DFT results

Formula  Symmetry  System  Theory  Result
Ag2Au7Zn2  P-1  -  r2SCAN  E_hull 57 meV per atom; E_coh 3.04 eV per atom; N(EF) 0.26 per eV per atom; bare electronic specific heat coefficient γ 6.8 mJ/(mol K²); D_calc 15.02 g cm⁻³; formation energy with SOC -0.076 eV per atom
Li4Ba3Sb4  Immm  -  r²SCAN+rVV10  E_hull 0.0 meV per atom; E_coh 3.29 eV per atom; N(EF) 0.06 per eV per atom; bare electronic specific heat coefficient γ 1.6 mJ/(mol K²); D_calc 4.90 g cm⁻³; formation energy with SOC -1.073 eV per atom
CNAS (NbAl₃Ca₃Si₂O₁₄)  -  element: Ca  r²SCAN, harmonic  r2SCAN ZPE 82.4 meV per atom; vib. entropy (298 K, r2SCAN) 382 J/(mol K); average vibrational frequency of Ca (r2SCAN) 193 cm⁻¹; calcium mean force constant ⟨F⟩ calculated with r2SCAN 108 N/m; single-axis r.m.s. atomic displacement √⟨u²⟩ of Ca at T = 0 K (r2SCAN meta-GGA) 0.0518 Å; single-axis r.m.s. atomic displacement √⟨u²⟩ of Ca at T = 298 K (r2SCAN meta-GGA) 0.097 Å
monoclinic AlCaBaF₇  No. 13  -  r2SCAN  vibrational contribution to the entropy at 50 K 19 J/(mol K); vibrational contribution to the entropy at 100 K 65 J/(mol K); vibrational contribution to the entropy at 200 K 160 J/(mol K); vibrational contribution to the entropy at 298 K 236 J/(mol K); vibrational contribution to the entropy at 600 K 393 J/(mol K); vibrational contribution to the entropy at 1000 K 517 J/(mol K)
tetragonal Al₃GaPd₄Y₂  No. 115  -  r2SCAN  E_hull 57 meV per atom; E_coh 4.70 eV per atom; N(EF) 0.60 per eV per atom; bare electronic specific heat coefficient γ 14.2 mJ/(mol K²); D_calc 6.82 g cm⁻³
CaYMg14  P4/mmm  -  r2SCAN  E_hull 27 meV per atom; E_coh 1.91 eV per atom; N(EF) 0.37 per eV per atom; bare electronic specific heat coefficient γ 13.9 mJ/(mol K²); D_calc 2.02 g cm⁻³
rhombohedral Ba₂NaN  No. 160  -  r²SCAN, harmonic  upper edge divided by lower edge of the lowest-frequency gap in the r2SCAN phonon spectrum (set to 1 without a gap) 1.22; r2SCAN ZPE 21.8 meV per atom; vib. entropy (298 K, r2SCAN) 178.8 J/(mol K)
monoclinic V₂TaHfS₈  No. 10  -  PBEsol+DMFT  Sommerfeld coefficient 57.88 mJ/(mol K²)
hexagonal InZnY  No. 186  -  r2SCAN  E_hull 0.0 meV per atom; E_coh 3.26 eV per atom; N(EF) 0.14 per eV per atom; bare electronic specific heat coefficient γ 0.96 mJ/(mol K²); D_calc 6.59 g cm⁻³
rock salt SrPo  -  -  r²SCAN+rVV10  vibrational contribution to the entropy at 50 K 21.4 J/(mol K); vibrational contribution to the entropy at 100 K 48.0 J/(mol K); vibrational contribution to the entropy at 200 K 80.0 J/(mol K); vibrational contribution to the entropy at 298 K 99.6 J/(mol K); vibrational contribution to the entropy at 600 K 134.2 J/(mol K); vibrational contribution to the entropy at 1000 K 159.6 J/(mol K)
tetragonal Bi₂Ga₂Ba  No. 139  -  r²SCAN+rVV10  E_hull 101 meV per atom; E_coh 3.11 eV per atom; N(EF) 0.30 per eV per atom; bare electronic specific heat coefficient γ 3.50 mJ/(mol K²); D_calc 7.91 g cm⁻³; formation energy with SOC -0.427 eV per atom
hexagonal Sn₂Ir₃Ca  No. 191  -  r2SCAN  E_hull 141 meV per atom; E_coh 5.31 eV per atom; N(EF) 0.46 per eV per atom; bare electronic specific heat coefficient γ 6.48 mJ/(mol K²); D_calc 11.95 g cm⁻³; formation energy with SOC -0.297 eV per atom
Nd2Co3Al9  Cmcm  -  PBEsol, harmonic  PBEsol first phonon gap edge ratio (upper/lower, 1 if gapless) 1; PBEsol zero-point energy 43.2 meV per atom; S_vib (298 K, PBEsol) 357 J/(mol K)
tetragonal Ag₄CuPd₅  No. 123  -  r2SCAN  E_hull 15 meV per atom; E_coh 3.66 eV per atom; N(EF) 0.40 per eV per atom; bare electronic specific heat coefficient γ 9.5 mJ/(mol K²); D_calc 11.04 g cm⁻³
tetragonal Al₄Ga₃ZnSr₂  No. 115  -  r2SCAN  E_hull 31 meV per atom; E_coh 3.19 eV per atom; N(EF) 0.22 per eV per atom; bare electronic specific heat coefficient γ 5.2 mJ/(mol K²); D_calc 4.42 g cm⁻³
trigonal FeMg₂AmH₈  No. 164  -  r2SCAN  E_hull 0.0 meV per atom; E_coh 2.81 eV per atom; N(EF) 0.05 per eV per atom; bare electronic specific heat coefficient γ 1.3 mJ/(mol K²); D_calc 5.47 g cm⁻³; formation energy with SOC -0.379 eV per atom
orthorhombic TlCdSb  No. 62  -  r²SCAN+rVV10  E_hull 0.0 meV per atom; E_coh 2.27 eV per atom; N(EF) 0.015 per eV per atom; bare electronic specific heat coefficient γ 0.09 mJ/(mol K²); D_calc 8.46 g cm⁻³; formation energy with SOC -0.076 eV per atom
monoclinic Gd₂Si₂O₇  No. 14  -  r2SCAN  CV,m at 50 K 34 J/(mol K); CV,m at 100 K 82 J/(mol K); CV,m at 200 K 150 J/(mol K); CV,m at 298 K 190 J/(mol K); CV,m at 600 K 243 J/(mol K); CV,m at 1000 K 262 J/(mol K)
scheelite-type ZrGeO₄  -  -  r²SCAN, quasi-harmonic to first order, at constant pressure, with the electrons' part, if any  r2SCAN isobaric heat capacity at 300 K 108.0 J/(mol K)
hexagonal RhNi₆Fe  No. 187  -  r2SCAN  E_hull 31 meV per atom; E_coh 4.79 eV per atom; N(EF) 0.93 per eV per atom; bare electronic specific heat coefficient γ 17.60 mJ/(mol K²); D_calc 9.46 g cm⁻³
AgBiGeTe3  P21/m  -  r²SCAN+rVV10  E_hull 91 meV per atom; E_coh 2.95 eV per atom; N(EF) 0.05 per eV per atom; bare electronic specific heat coefficient γ 0.78 mJ/(mol K²); D_calc 7.43 g cm⁻³; formation energy with SOC -0.047 eV per atom
rhombohedral Al₈ScY₃  No. 160  -  r2SCAN  E_hull 7 meV per atom; E_coh 4.32 eV per atom; N(EF) 0.57 per eV per atom; bare electronic specific heat coefficient γ 16.1 mJ/(mol K²); D_calc 3.71 g cm⁻³
Sc2InN3  P2/m  -  PET-OMAD-S (machine-learned potential)  minimum optical phonon frequency ω_min at the Γ point (imaginary modes negative) 121.3 cm⁻¹; coefficient of linear expansion at 300 K averaged over the three principal axes 9.473 ppm/K; Grüneisen coefficient at a temperature of 300 K 1.925; constant-pressure heat capacity (Cp) at 300 K 121.26 J/(mol K); S_298.15 114.42 J/(mol K)
PON  R-3  -  a learned potential, quasi-harmonic to first order, at constant pressure, without any electrons' part, on a structure that the potential relaxed and DFT didn't  constant-pressure heat capacity at 300 K from a machine-learning potential 40.8 J/(mol K)